Computed values

Q: What does r²SCAN with the coupling to phonons give for LaZn₂ (Imma, orthorhombic)?
A: The electronic specific heat coefficient γ calculated with r2SCAN is 13.04 mJ/(mol K²).

Q: What does r²SCAN with the coupling to phonons give for ZrCu₄Ag (F4̄3m, cubic)?
A: The electronic specific heat coefficient γ calculated with r2SCAN is 13.44 mJ/(mol K²).